Simulation summary

## orthorhombic SrNiAuZn2 (space group Cmcm)
PBEsol+DMFT results
linear specific heat coefficient γ: 6.720 mJ/(mol K²)

## rhombohedral ScTa3Fe8 (space group R3m)
r²SCAN results
E_above_hull: 7 meV per atom
cohesive energy of the solid: 5.54 eV/atom
density of states at the Fermi energy: 0.75 per eV per atom
Sommerfeld constant without mass enhancement: 21.1 mJ/(mol K²)
crystallographic density D_x: 10.49 g/cm^3
formation energy E_f calculated with spin–orbit coupling (SOC): -0.105 eV/atom